Calculated properties

With r²SCAN with HSE06 band edges, we obtain for a missing O atom in rhombohedral Sr₃MgPtO₆ [R-3c] (remark: further charges may be stable) a full width at half maximum of the emission band at room temperature for electron capture at charge +1 of 0.59 eV.
Calculations on a missing Y atom in CaFe2O4-type strontium yttrium oxide (4c (0.08, 0.25, 0.39)) with r²SCAN with HSE06 band edges (remark: further charges may be stable) yield a full width at half maximum of the emission band at room temperature for electron capture at charge -2 of 0.63 eV.
Calculations on a missing Ca atom in orthorhombic Sr₃CaO₄ [Cmmm] with r²SCAN with HSE06 band edges yield a full width at half maximum of the emission band at room temperature for electron capture at charge -1 of 0.50 eV.
With r²SCAN with HSE06 band edges, we obtain for Fe on Ga's site in beta-Ga2Se3 [Cc] (site 4a at 0.03 0.25 0.5) a full width at half maximum of the emission band at room temperature for hole capture at charge -1 of 0.24 eV.
Calculations on a Pr-for-Ba substitution in double perovskite barium magnesium tungstate with r²SCAN with HSE06 band edges (remark: further charges may be stable) yield a full width at half maximum of the emission band at room temperature for hole capture at charge 0 of 0.66 eV.
Calculations on an Al-for-Ti substitution in orthorhombic In₂TiO₅ (indium titanate) [Pnma] with r²SCAN with HSE06 band edges (remark: further charges may be stable) yield a full width at half maximum of the emission band at room temperature for electron capture at charge 0 of 0.65 eV.
Calculations on a missing Te atom in tetragonal LiAlTe₂ (lithium aluminum telluride) [I-42d] with r²SCAN+rVV10 with HSE06 band edges yield a full width at half maximum of the emission band at room temperature for electron capture at charge +2 of 0.45 eV.
Calculations on a Ni-for-Mg substitution in cubic MgCd₃Se₄ [P-43m] with r²SCAN+rVV10 with HSE06 band edges yield a full width at half maximum of the emission band at room temperature for electron capture at charge +1 of 0.29 eV.